Ti4C2AsSe [P-6m2] | DFT-r2SCAN | states at the Fermi level per eV per atom of its element (Ti 3d) 0.66 | states at the Fermi level per eV per atom of its element (C 2p) 0.058 | states at the Fermi level per eV per atom of its element (As 4s) 0.010 | states at the Fermi level per eV per atom of its element (As 4p) 0.30 | states at the Fermi level per eV per atom of its element (Se 4p) 0.068